Calculated properties

Ni6AlSi (space group P4/mmm) | optB88-vdW | DOS within ~0.2 eV of EF: 0.915 states/eV per atom | near-EF spin polarization: -28.16 % | maximum spin magnetic moment on a single atom: 0.149 Bohr magnetons